ScPSe3S in P-1, Cr on Sc's site by r²SCAN+rVV10 with HSE06 band edges → number of unpaired electrons in the 0 charge state 3
IGZO in No. 10, N_O–V_O, an ordered alloy by DFT-r2SCAN (remark: the host may rearrange around N_O–v_O(+4); N_O–v_O(+4) may not be converged; the host may rearrange around N_O(+2)) → pair binding energy (energy released on pairing) for N_O^•• + V_O^•• → (N_O–V_O)^•••• -0.27 eV
RbCrP2S7 in No. 5 by DFT-HSE06 → calculated smallest direct gap 3.13 eV
C3H5CuN4S in No. 14 by r²SCAN+rVV10 → G-modulus 11.5 GPa, Young's modulus (Y) 29.1 GPa, transverse contraction ratio 0.27, calculated density 2.26 g/cm3, bulk modulus −V(∂P/∂V) 19.0 GPa, universal anisotropy index A^U 1.7
Ba2VN3 in No. 64, v_Ba defect, site 8f at 0 0.06 0.15 by r²SCAN with HSE06 band edges (remark: further charges may be stable) → (−2/−1) double acceptor level above the valence band 0.53 eV, (−2/−1) double acceptor level below the conduction band 1.87 eV
TlEuS2 in No. 166 by r²SCAN+rVV10 → volume-normalised absorption cross-section of a small spherical particle in water over 400–700 nm 3.1 μm²/μm³, volume-normalised absorption cross-section of a small spherical particle in water over 700–1350 nm 14 μm²/μm³
K5H3F2 in C2/m, (110) surface, 14.6 Å film by DFT (LDA) → calculated electronic band gap 2.6 eV
InSbTe2 in No. 11 by r²SCAN+rVV10 → V_zz(In) 4.33 ×10²¹ V/m², quadrupole asymmetry parameter for indium 0.04, abs(C_Q) for In 80.8 MHz, maximum indium nuclear quadrupole resonance (NQR) frequency 13.5 MHz, V_zz(Sb) 8.30 ×10²¹ V/m², quadrupole asymmetry parameter for antimony 0.06
tetragonal BTO, F_O defect, site 1b at 0.5 0.5 0.04 by DFT-HSE06 (remark: further charges may be stable; By its imaginary polar vibration the perfect crystal would distort at 0 K, and these numbers are for the undistorted form) → (0/+1) donor level above the valence band 3.01 eV, (0/+1) donor level below the conduction band 0.34 eV
Rb2UBr6 in No. 225 by HLE17 → largest local spin magnetic moment μ_spin 2.298 μ_B
BaSrSi4O4N4 in No. 1 by DFT-r2SCAN → electron effective mass for density of states calculations 1.4 m₀, conduction band effective density of states N_c at 300 K 4.3e+19 cm⁻³, ΔE to next CB 0.03 eV, m_h 3.5 m₀, density of states effective mass of holes 4.1 m₀, hole effective density of states (Nv) at 300 K 2.1e+20 cm⁻³
cubic scandia, F_O–Si_Sc by PBE0 → (0/+2) transition level above the valence band 5.08 eV, (−2/0) transition level above the valence band 5.67 eV
Tl2Ni2O7 in No. 227, (111) face, no spin by r²SCAN+U (remark: may be polar) → specific surface energy 1.2 J/m^2
Ca3Ga2P4 in No. 15 by DFT-r2SCAN → average electron effective mass 0.69 m₀
Zn(O2)F2 in No. 13 by r²SCAN+rVV10 → average Bader volume of Zn 8.8 Å³, average Bader volume of O 15.0 Å³, average Bader volume of F 14.0 Å³
C24H32Cl4N8O2Pt in P-1 by r²SCAN+rVV10 → average Bader volume of N 13.7 Å³, average Bader volume of H 5.9 Å³, average Bader volume of Pt 13.7 Å³, average Bader volume of C 9.8 Å³, average Bader volume of O 12.0 Å³, average Bader volume of Cl 30.5 Å³
CuBO2 in I-42d by DFT-r2SCAN (remark: signs depend on the cell's orientation) → piezoelectric strain constant d14 -0.8 pC/N, piezoelectric strain constant d36 -6.6 pC/N
BaCoCu2 in No. 166 by PET-OMat-S (machine-learned potential) → B_0 50 GPa
Mg13Ag2 in No. 2 by DFT-r2SCAN → n(Ag 4d) per atom summed over filled states 9.9, centroid of the occupied Ag 4d PDOS (E_F = 0) -5.49 eV
lead uranate in No. 57, U_Pb defect, in the growth that favours it most by r²SCAN with HSE06 band edges (remark: further charges may be stable) → ΔH_f (E_F = E_VBM + E_g/2) 1.01 eV
La2HfCo in Pnma by DFT-r2SCAN → n(La 5d) per atom summed over filled states 2.4, centroid of the occupied La 5d PDOS (E_F = 0) -1.52 eV, n(La 4f) per atom summed over filled states 0.2, centroid of the occupied La 4f PDOS (E_F = 0) -1.17 eV, n(Hf 5d) per atom summed over filled states 2.7, centroid of the occupied Hf 5d PDOS (E_F = 0) -1.54 eV
NiMn2Cl6 in C2/m by r²SCAN+U+rVV10 → density of states effective mass of holes 7.3 m₀, hole effective density of states (Nv) at 300 K 4.9e+20 cm⁻³, splitting between the top valence band and the next same-spin band 0.00 eV
Sc3Mn3Al7Si5 in No. 194 by DFT-r2SCAN → B_0 126 GPa
KLu(SeO4)2 in No. 148 by DFT-r2SCAN → electron effective mass for density of states calculations 0.57 m₀, conduction band effective density of states N_c at 300 K 1.1e+19 cm⁻³, ΔE to next CB 1.29 eV, m_h 9.0 m₀, density of states effective mass of holes 23 m₀, hole effective density of states (Nv) at 300 K 2.7e+21 cm⁻³
Li2SrAl2O2N2 in No. 84 by r²SCAN+rVV10 → B_0 119 GPa
LaCu7O12 in Im-3, (100) surface, ending in half a plane of O over LaCu3O4, from the bulk band edges by DFT-HSE06 → conduction band minimum below the vacuum level 4.9 eV
SrIn2O4(001) deposited on monoclinic BiVO4(110) by r²SCAN+rVV10 with HSE06 band edges → valence band discontinuity ΔE_v (positive if higher in SrIn2O4) -0.0735 eV, conduction band discontinuity ΔE_c (positive if higher in SrIn2O4) 0.275 eV
SrCaCu4 in Immm by DFT-r2SCAN → volume-normalised absorption cross-section of a small spherical particle in water over 400–700 nm 24 μm²/μm³, volume-normalised absorption cross-section of a small spherical particle in water over 700–1350 nm 9.0 μm²/μm³
Tl3GeTe3 in No. 148 by optB88-vdW → calculated density 6.55 g/cm3, ΔE vs. competing phases 114 meV atom⁻¹ [experimental value: Tl3GeTe3 (triclinic, P-1): density = 7.68 g/cm³ (X-ray density)]
zinc telluride in No. 186, F_Te defect, site 2b at 1/3 2/3 0.84 by DD-RSH-CAM → (−1/+1) transition level above the valence band 1.52 eV, (−1/+1) transition level below the conduction band 1.30 eV
USbTe in No. 129, (100) face, 10.6 Å film by DFT (LDA) → D(E) averaged from about 0.2 eV below to about 0.2 eV above E_F 3.041 states/eV per atom, spin polarisation of the electronic states near the Fermi level 92.23 %, largest local spin magnetic moment μ_spin 2.386 μ_B
Rb5O2F in No. 63 by r²SCAN+rVV10 → average electron effective mass 0.49 m₀